DFT results

1. amorphous Ti63W23B14: DFT (r2SCAN) (remark: a learned potential made the glass; some cells are partly ordered; this method failed its lab check) total thermal conductivity k (600 K) 9.09 W/(m·K)